First-principles data

r2SCAN predicts that ScAgAu4 in C2/m has an average Sc Bader charge of 1.73 e, an average Ag Bader charge of 0.19 e and an average Au Bader charge of -0.48 e. r2SCAN+rVV10 predicts that C8H12CaN2O8 in P2_1/c has an average Ca Bader charge of 1.68 e, an average C Bader charge of 0.99 e, an average O Bader charge of -1.29 e, an average N Bader charge of -1.31 e and an average H Bader charge of 0.28 e. r2SCAN gives Hf4GaAlC2 in P-6m2 an average Hf Bader charge of 1.63 e, an average Ga Bader charge of -1.09 e, an average Al Bader charge of -0.90 e and an average C Bader charge of -2.26 e. r2SCAN+rVV10 predicts that C12H24N3O12Sm in R3 has an average N Bader charge of -1.31 e, an average H Bader charge of 0.27 e, an average Sm Bader charge of 2.32 e, an average C Bader charge of 0.88 e and an average O Bader charge of -1.29 e.